tetragonal lead sulfide (PbS2) in I4/mcm, #140, valence-band holes; HSE06+SOC; S at carrier concentration 1e+18 cm⁻³ and T = 300 K: 268 μV/K; S at carrier concentration 1e+19 cm⁻³ and T = 300 K: 105 μV/K; S at carrier concentration 1e+20 cm⁻³ and T = 300 K: 26 μV/K
monoclinic gold tin phosphide (Au3SnP7) in P21/m, #11, valence-band holes; HSE06+SOC; S at carrier concentration 1e+18 cm⁻³ and T = 300 K: 470 μV/K; S at carrier concentration 1e+19 cm⁻³ and T = 300 K: 277 μV/K; S at carrier concentration 1e+20 cm⁻³ and T = 300 K: 118 μV/K; S at carrier concentration 1e+21 cm⁻³ and T = 300 K: 23 μV/K
rhombohedral SrZnSe2O8 in R-3, #148, valence-band holes; HSE06+SOC (remark: The holes are so heavy that they may hop rather than move in bands, which the calculation assumes); S at carrier concentration 1e+18 cm⁻³ and T = 300 K: 816 μV/K; S at carrier concentration 1e+19 cm⁻³ and T = 300 K: 618 μV/K; S at carrier concentration 1e+20 cm⁻³ and T = 300 K: 420 μV/K; S at carrier concentration 1e+21 cm⁻³ and T = 300 K: 224 μV/K
monoclinic MgSnP2O8 in C2/m, #12, free carriers (electrons); HSE06+SOC; S at carrier concentration 1e+18 cm⁻³ and T = 300 K: -420 μV/K; S at carrier concentration 1e+19 cm⁻³ and T = 300 K: -228 μV/K; S at carrier concentration 1e+20 cm⁻³ and T = 300 K: -77 μV/K
CdC2O4·3H2O in P-1, electrons; HSE06+SOC (remark: The electrons are so heavy that they may hop rather than move in bands, which the calculation assumes); S at carrier concentration 1e+18 cm⁻³ and T = 300 K: -744 μV/K; S at carrier concentration 1e+19 cm⁻³ and T = 300 K: -546 μV/K; S at carrier concentration 1e+20 cm⁻³ and T = 300 K: -347 μV/K; S at carrier concentration 1e+21 cm⁻³ and T = 300 K: -149 μV/K
orthorhombic Sn2OCN2 in Pccn, #56, free carriers (electrons); r²SCAN+SOC; S at carrier concentration 1e+18 cm⁻³ and T = 300 K: -466 μV/K; S at carrier concentration 1e+19 cm⁻³ and T = 300 K: -272 μV/K; S at carrier concentration 1e+20 cm⁻³ and T = 300 K: -110 μV/K; S at carrier concentration 1e+21 cm⁻³ and T = 300 K: -39 μV/K
orthorhombic strontium niobium oxide (SrNb8O14) in Pbam, #55, free carriers (electrons); r²SCAN+SOC (remark: The undoped crystal's own electrons and holes change the coefficient by 10 μV/K or more up to 10¹⁹ per cm³ at 600 K and up to 10²⁰ at 900 K, and the second set's often at heavier doping and lower temperature too. Those values hang on the gap, and on giving electrons and holes the same relaxation time. r2SCAN usually makes a gap too narrow. HSE06 gives these bands a gap of 0.92 eV); S at carrier concentration 1e+18 cm⁻³ and T = 300 K: -593 μV/K; S at carrier concentration 1e+19 cm⁻³ and T = 300 K: -402 μV/K; S at carrier concentration 1e+20 cm⁻³ and T = 300 K: -206 μV/K; S at carrier concentration 1e+21 cm⁻³ and T = 300 K: -46 μV/K
VFeRuAl in F-43m, electrons; r²SCAN+SOC (remark: The undoped crystal's own electrons and holes change the coefficient by 10 μV/K or more up to 10²⁰ per cm³ at 300 K, up to 10²⁰ at 600 K and up to 10²¹ at 900 K, and the second set's often at heavier doping and lower temperature too. Those values hang on the overlap, and on giving electrons and holes the same relaxation time. HSE06 gives these bands a gap of 0.71 eV); S at carrier concentration 1e+18 cm⁻³ and T = 300 K: -4 μV/K; S at carrier concentration 1e+19 cm⁻³ and T = 300 K: -5 μV/K; S at carrier concentration 1e+20 cm⁻³ and T = 300 K: -15 μV/K; S at carrier concentration 1e+21 cm⁻³ and T = 300 K: -30 μV/K
β-SnB4O7, free carriers (electrons); HSE06+SOC; S at carrier concentration 1e+18 cm⁻³ and T = 300 K: -438 μV/K; S at carrier concentration 1e+19 cm⁻³ and T = 300 K: -244 μV/K; S at carrier concentration 1e+20 cm⁻³ and T = 300 K: -88 μV/K
monoclinic SnCdSbP in Cc, #9, valence-band holes; HSE06+SOC; S at carrier concentration 1e+18 cm⁻³ and T = 300 K: 341 μV/K; S at carrier concentration 1e+19 cm⁻³ and T = 300 K: 181 μV/K; S at carrier concentration 1e+20 cm⁻³ and T = 300 K: 91 μV/K; S at carrier concentration 1e+21 cm⁻³ and T = 300 K: 35 μV/K
Sc3RhC4 in C2/m, holes; r²SCAN+SOC (remark: The undoped crystal's own electrons and holes change the coefficient by 10 μV/K or more up to 10²¹ per cm³ at 300 K, up to 10²¹ at 600 K and up to 10²¹ at 900 K, and the second set's often at heavier doping and lower temperature too. Those values hang on the overlap, and on giving electrons and holes the same relaxation time. r2SCAN can close a real gap); S at carrier concentration 1e+18 cm⁻³ and T = 300 K: 17 μV/K; S at carrier concentration 1e+19 cm⁻³ and T = 300 K: 17 μV/K; S at carrier concentration 1e+20 cm⁻³ and T = 300 K: 19 μV/K; S at carrier concentration 1e+21 cm⁻³ and T = 300 K: 27 μV/K
anti-Ruddlesden-Popper Ba4Sb2O in I4/mmm, #139, free carriers (electrons); HSE06+SOC; S at carrier concentration 1e+18 cm⁻³ and T = 300 K: -329 μV/K; S at carrier concentration 1e+19 cm⁻³ and T = 300 K: -149 μV/K; S at carrier concentration 1e+20 cm⁻³ and T = 300 K: -44 μV/K
CuAu-ordered CuInTe2 in P-4m2, electrons; HSE06+SOC; S at carrier concentration 1e+18 cm⁻³ and T = 300 K: -313 μV/K; S at carrier concentration 1e+19 cm⁻³ and T = 300 K: -154 μV/K; S at carrier concentration 1e+20 cm⁻³ and T = 300 K: -49 μV/K
monoclinic ZrGe2F8 in C2/m, #12, valence-band holes; HSE06+SOC; S at carrier concentration 1e+18 cm⁻³ and T = 300 K: 700 μV/K; S at carrier concentration 1e+19 cm⁻³ and T = 300 K: 502 μV/K; S at carrier concentration 1e+20 cm⁻³ and T = 300 K: 307 μV/K; S at carrier concentration 1e+21 cm⁻³ and T = 300 K: 130 μV/K
CdIn2GeAs4 in I-42m, electrons; HSE06+SOC; S at carrier concentration 1e+18 cm⁻³ and T = 300 K: -106 μV/K; S at carrier concentration 1e+19 cm⁻³ and T = 300 K: -34 μV/K
monoclinic In3SiF7 in Cm, #8, valence-band holes; r²SCAN+SOC; S at carrier concentration 1e+18 cm⁻³ and T = 300 K: 644 μV/K; S at carrier concentration 1e+19 cm⁻³ and T = 300 K: 446 μV/K; S at carrier concentration 1e+20 cm⁻³ and T = 300 K: 248 μV/K; S at carrier concentration 1e+21 cm⁻³ and T = 300 K: 66 μV/K